First-principles data

Cu4CdZnGe2O8 [P2/c, No. 13], (001) surface
functional: r²SCAN
surface energy: 0.67 J m⁻²

barium strontium zinc phosphide BaSrZnP2 [Cmc2_1, No. 36]
functional: r²SCAN
dE_g/dT due to thermal expansion at 300 K: 0.02 meV/K
thermal-expansion term of the zero-point band-gap renormalisation: 4 meV
thermal expansion contribution to the band gap renormalization at 300 K (including zero-point expansion): 8 meV

europium indium oxide Eu3InO [Pm-3m, No. 221], 151Eu Mössbauer resonance
functional: r2SCAN+rVV10
δ_IS (Eu, rel. to EuF3): -7.2 mm/s
Eu quadrupole coupling constant: -21.68 mm/s
electric field gradient V_zz at Eu: -17.2 ×10²¹ V/m²
EFG asymmetry parameter η at the Eu site: 0.00

calcium zinc oxide Ca5ZnO6 [C2/m, No. 12], Li(Ca) defect, 4g (0, 0.34, 0)
functional: r2SCAN with HSE06 band edges
unpaired electron number in the q = +1 state: 0.00
unpaired electron number in the q = 0 state: 1
unpaired electron number in the q = -1 state: 0.00

Mg2(PO4)Cl [Pna2_1, No. 33]
functional: r²SCAN
modulus of rigidity: 38.6 GPa
Young modulus: 100 GPa
Poisson's ratio (μ): 0.30
crystallographic density D_x: 2.85 g/cm³
hydrostatic bulk modulus: 81.5 GPa
universal elastic anisotropy (A_U): 0.32

Pd-Au compound Pd4Au [Immm, No. 71]
functional: r²SCAN
√⟨v_F²⟩: 3.69 10⁵ m/s
a-axis plasma frequency: 5.87 eV
plasma frequency along the b axis: 5.29 eV
plasma frequency ω_p along c: 5.16 eV

Ni-Ag-Sn compound Ni2AgSn [Ama2, No. 40], (100) surface, 4.4 Å thick layer
functional: r²SCAN
average nearest-neighbor distance: 2.531 Å
z_max − z_min of the slab's atomic positions: 2.583 Å
shortest interatomic distance: 2.397 Å

hafnium nickel silicide HfNi2Si2 [I4/mmm, No. 139]
functional: r²SCAN
λ_ep: 0.30
share of the total EPC constant due to the three lowest-frequency phonon branches: 31 %
superconducting transition temperature: 0.00 K
superconducting critical temperature T_c (anisotropic calculation): 0.00 K
electronic specific heat coefficient γ including electron-phonon enhancement: 7.1 mJ/(K² mol of formula units)
electronic density of states N(E_F) for both spin directions: 0.46 per eV per atom

BaSi [Cmcm]
functional: r²SCAN
B_0: 35 GPa

Ti-Zn-Ga compound Ti5ZnGa3 [P6_3/mcm, No. 193]
functional: r²SCAN
remark: metallic, and in good metals electrons carry most of the heat
B/G: 1.57
longitudinal wave speed c_L: 6.17 km s⁻¹
transverse elastic wave velocity v_t: 3.62 km s⁻¹
average acoustic velocity: 4.01 km s⁻¹
θ_D: 476 K
amorphous limit of the lattice thermal conductivity: 1.2 W/m·K

ThRhGa [P-62m], dilute Cu solute
functional: r²SCAN
remark: it replaces Rh; with a chemical potential of -1.51 eV for the replaced atom
E_sol relative to the pure solute element: -0.10 eV

thortveitite-type Co2As2O7
functional: r2SCAN+U
maximum spin moment within an atomic sphere: 2.63 Bohr magnetons

Au-Cu-Al compound AuCu2Al [Pmmm, No. 47]
functional: HSE06
calculated electronic band gap: 0.00 eV

Mg-Zn-Al compound Mg3Zn2Al [Fd-3m, No. 227]
functional: r²SCAN
modulus of the zinc nuclear quadrupole coupling e²Qq/h: 5.16 MHz
highest zero-field quadrupole resonance frequency of the Zn nuclei: 1.55 MHz
electric field gradient V_zz at Al: -1.23 ×10²¹ V/m²
EFG asymmetry parameter η at the Al site: 0.00
modulus of the aluminum nuclear quadrupole coupling e²Qq/h: 4.34 MHz
highest zero-field quadrupole resonance frequency of the Al nuclei: 1.30 MHz

Fe-Pd-Ag compound FePd9Ag2 [P4/mmm, No. 123]
functional: r2SCAN+SOC
magnetic anisotropy energy density: -0.65 MJ/m³
MCA energy: -0.74 meV per magnetic atom
spin magnetization μ₀M: 0.36 T

TlAlGeS3 [P2_1/m, No. 11]
functional: r2SCAN with HSE06 band edges
p-type doping limit above the VBM: -0.45 eV
n-type doping limit (E_CBM − E_F): 1.20 eV